Simulation summary

When V3Al2N in P4132 is calculated with DFT (r2SCAN), the shear modulus is 133 GPa, the Young's modulus is 328 GPa, the Poisson ratio is 0.24, the density is 5.13 g/cm³, the hydrostatic bulk modulus is 207 GPa and the universal anisotropy index is 0.03.